Computed values

[r2SCAN meta-GGA] ScTiRu4AlSi (100) surface [P4/mmm, No. 123]: surface energy σ = 2.22 J/m^2
[r2SCAN meta-GGA] TiSc3Co4Ge7 [I4/mmm, No. 139], disordered solid solution: mean magnitude of ms(Ti) inside atomic spheres = 0.06 Bohr magnetons, mean magnitude of ms(Co) inside atomic spheres = 0.68 Bohr magnetons
[r2SCAN meta-GGA] BaAsH [P21/m, No. 11]: harmonic average of the effective mass of holes over crystal directions = 0.323 m₀
[r2SCAN meta-GGA] Na2ZrGe2O7 [P-1]: hole effective mass at 19° from [101] = 2.9 m₀, hole effective mass at 27° from [1−10] = 5.7 m₀, hole effective mass at 18° from [110] = 25 m₀